Sc5Ag4Li (P4/mmm) | PBEsol | unit cell volume: 195.3 Å³ | number of formula units Z: 1
MgSc2Se4 (P-42m) | PBEsol | unit cell volume: 198.1 Å³ | number of formula units Z: 1 | volume per atom: 28.30 Å³
Zn3PBrI2 (Pm) | MACE-MPA-0+D3(BJ) (machine-learned potential) | unit cell volume: 196.8 Å³ | number of formula units Z: 1
TaRh3Ge3 (Pnma) | r2SCAN | unit cell volume: 448.3 Å³ | number of atoms in the cell: 28
chalcopyrite CuAlS2 (I-42d) | PBEsol | unit cell volume (16 atoms): 289.2 Å³ | volume per atom: 18.07 Å³
CaNi2Pd2Ga6 (Amm2) | OFR2 | unit cell volume: 340.6 Å³ | number of formula units Z: 2
Bi2CuScS5 (Cmc21) | r2SCAN | unit cell volume: 826.9 Å³ | number of atoms in the cell: 36 | volume per atom: 22.97 Å³
ThSe (P63/mmc) | r2SCAN | unit cell volume (Z = 2): 106.7 Å³
TiRhAl2 (P4/mmm) | PBE | unit cell volume: 59.93 Å³ | number of formula units Z: 1
Ag3Cu2In (P-6m2) | PBE | unit cell volume (6 atoms): 102.1 Å³
NaMnS2 (C2/m) | r2SCAN | unit cell volume (8 atoms): 149.4 Å³ | volume per atom: 18.67 Å³
NbOF3 (P-421m) | r²SCAN+rVV10 | unit cell volume: 264.8 Å³ | number of atoms in the cell: 20 | volume per atom: 13.24 Å³
ZrMo2Nb2N5 (Imm2) | PET-OMat-S (machine-learned potential) | unit cell volume (Z = 2): 219.7 Å³
Ba8In2Ga (P-1) | PBEsol | unit cell volume (Z = 2): 913.0 Å³
Cu3IrIn8 (Pm-3m) | HSE06 | unit cell volume (12 atoms): 255.8 Å³ | volume per atom: 21.32 Å³
WRhNi4 (F-43m) | PBEsol | unit cell volume: 276.1 Å³ | number of atoms in the cell: 24